compound; space group; theory; result
orthorhombic AlHf2O3; Cmmm; DFT-r2SCAN; "unit cell volume (144 atoms) 2146 Å³; volume per atom 14.90 Å³"
monoclinic Cs3Ba2NpS6; C2/m; r2SCAN+rVV10; "unit cell volume 803.5 Å³; number of atoms in the cell 24; volume per atom 33.48 Å³"